Ca3SeF4 (P4/mmm), temperature: 300 | Boltzmann equation in PET-MAD, on a structure that the potential relaxed and DFT didn't | orientationally averaged κph at room temperature from the BTE with MLIP force constants: 5.55 W m-1 K-1 | lattice contribution to the thermal conductivity at room temperature, maximum over all directions (Boltzmann transport, machine-learnt potential): 6.59 W m-1 K-1 | phonon thermal conductivity κph in the direction where it is lowest, from the Boltzmann equation with an ML potential at room temperature: 3.48 W m-1 K-1 | κL,max/κL,min at room temperature (MLIP, BTE): 1.90 | average lattice thermal conductivity without isotope scattering at room temperature from the Boltzmann transport equation with a machine-learned interatomic potential: 5.63 W m-1 K-1 | average phonon linewidth-to-frequency ratio at room temperature from the Boltzmann transport equation with a machine-learned interatomic potential: 2.1 %
chalcopyrite silver gallium disulfide, temperature: 300 | Boltzmann equation in PET-MAD, on a structure that the potential relaxed and DFT didn't | orientationally averaged κph at room temperature from the BTE with MLIP force constants: 0.98 W m-1 K-1 | lattice contribution to the thermal conductivity at room temperature, maximum over all directions (Boltzmann transport, machine-learnt potential): 1.03 W m-1 K-1 | phonon thermal conductivity κph in the direction where it is lowest, from the Boltzmann equation with an ML potential at room temperature: 0.87 W m-1 K-1 | κL,max/κL,min at room temperature (MLIP, BTE): 1.18 | average lattice thermal conductivity without isotope scattering at room temperature from the Boltzmann transport equation with a machine-learned interatomic potential: 0.98 W m-1 K-1 | average phonon linewidth-to-frequency ratio at room temperature from the Boltzmann transport equation with a machine-learned interatomic potential: 4.0 %; vs expt.: thermal conductivity 0.015 W/(cm K) (chalcopyrite)
anticotunnite dicesium selenide, temperature: 300 | Boltzmann equation in PET-MAD, on a structure that the potential relaxed and DFT didn't | orientationally averaged κph at room temperature from the BTE with MLIP force constants: 0.38 W m-1 K-1 | lattice contribution to the thermal conductivity at room temperature, maximum over all directions (Boltzmann transport, machine-learnt potential): 0.43 W m-1 K-1 | phonon thermal conductivity κph in the direction where it is lowest, from the Boltzmann equation with an ML potential at room temperature: 0.34 W m-1 K-1 | κL,max/κL,min at room temperature (MLIP, BTE): 1.25 | average lattice thermal conductivity without isotope scattering at room temperature from the Boltzmann transport equation with a machine-learned interatomic potential: 0.38 W m-1 K-1 | average phonon linewidth-to-frequency ratio at room temperature from the Boltzmann transport equation with a machine-learned interatomic potential: 7.5 %
Cs3AgGe4 (Pmmn), temperature: 300 | Boltzmann equation in PET-OMat, on a structure that the potential relaxed and DFT didn't | orientationally averaged κph at room temperature from the BTE with MLIP force constants: 0.32 W m-1 K-1 | lattice contribution to the thermal conductivity at room temperature, maximum over all directions (Boltzmann transport, machine-learnt potential): 0.53 W m-1 K-1 | phonon thermal conductivity κph in the direction where it is lowest, from the Boltzmann equation with an ML potential at room temperature: 0.20 W m-1 K-1 | κL,max/κL,min at room temperature (MLIP, BTE): 2.66 | average lattice thermal conductivity without isotope scattering at room temperature from the Boltzmann transport equation with a machine-learned interatomic potential: 0.32 W m-1 K-1 | average phonon linewidth-to-frequency ratio at room temperature from the Boltzmann transport equation with a machine-learned interatomic potential: 7.9 %
RbKPt3Se4 (Fmm2), temperature: 300 | Boltzmann equation in PET-OMAD, on a structure that the potential relaxed and DFT didn't | orientationally averaged κph at room temperature from the BTE with MLIP force constants: 0.81 W m-1 K-1 | lattice contribution to the thermal conductivity at room temperature, maximum over all directions (Boltzmann transport, machine-learnt potential): 1.14 W m-1 K-1 | phonon thermal conductivity κph in the direction where it is lowest, from the Boltzmann equation with an ML potential at room temperature: 0.25 W m-1 K-1 | κL,max/κL,min at room temperature (MLIP, BTE): 4.62 | average lattice thermal conductivity without isotope scattering at room temperature from the Boltzmann transport equation with a machine-learned interatomic potential: 0.82 W m-1 K-1 | average phonon linewidth-to-frequency ratio at room temperature from the Boltzmann transport equation with a machine-learned interatomic potential: 6.6 %
BaNiP2 (Cmcm), temperature: 300 | Boltzmann equation in PET-OMat (on a structure that the potential relaxed and DFT didn't) | orientationally averaged κph at room temperature from the BTE with MLIP force constants: 3.40 W m-1 K-1 | lattice contribution to the thermal conductivity at room temperature, maximum over all directions (Boltzmann transport, machine-learnt potential): 4.50 W m-1 K-1 | phonon thermal conductivity κph in the direction where it is lowest, from the Boltzmann equation with an ML potential at room temperature: 1.90 W m-1 K-1 | κL,max/κL,min at room temperature (MLIP, BTE): 2.33 | average lattice thermal conductivity without isotope scattering at room temperature from the Boltzmann transport equation with a machine-learned interatomic potential: 3.40 W m-1 K-1 | average phonon linewidth-to-frequency ratio at room temperature from the Boltzmann transport equation with a machine-learned interatomic potential: 1.9 %
RbAgF6 (R-3), temperature: 300 | Boltzmann equation in PET-MAD, on a structure that the potential relaxed and DFT didn't | orientationally averaged κph at room temperature from the BTE with MLIP force constants: 0.71 W m-1 K-1 | lattice contribution to the thermal conductivity at room temperature, maximum over all directions (Boltzmann transport, machine-learnt potential): 0.79 W m-1 K-1 | phonon thermal conductivity κph in the direction where it is lowest, from the Boltzmann equation with an ML potential at room temperature: 0.67 W m-1 K-1 | κL,max/κL,min at room temperature (MLIP, BTE): 1.18 | average lattice thermal conductivity without isotope scattering at room temperature from the Boltzmann transport equation with a machine-learned interatomic potential: 0.71 W m-1 K-1 | average phonon linewidth-to-frequency ratio at room temperature from the Boltzmann transport equation with a machine-learned interatomic potential: 7.2 %
SmThN2Cl (P3m1), temperature: 300 | Boltzmann equation in PET-OMat, on a structure that the potential relaxed and DFT didn't | orientationally averaged κph at room temperature from the BTE with MLIP force constants: 6.53 W m-1 K-1 | lattice contribution to the thermal conductivity at room temperature, maximum over all directions (Boltzmann transport, machine-learnt potential): 9.02 W m-1 K-1 | phonon thermal conductivity κph in the direction where it is lowest, from the Boltzmann equation with an ML potential at room temperature: 1.55 W m-1 K-1 | κL,max/κL,min at room temperature (MLIP, BTE): 5.81 | average lattice thermal conductivity without isotope scattering at room temperature from the Boltzmann transport equation with a machine-learned interatomic potential: 6.64 W m-1 K-1 | average phonon linewidth-to-frequency ratio at room temperature from the Boltzmann transport equation with a machine-learned interatomic potential: 1.5 %